{"formula": "orthorhombic SrHfO3(010) on a fcc Pt(100) substrate", "xc": "r2SCAN+rVV10", "remark": "an idealized interface; this method failed its lab check", "clamped-ion interfacial 1/C [m²/F]": -2.5, "excess equivalent oxide thickness Δteq at fixed ionic positions [Å]": -0.9}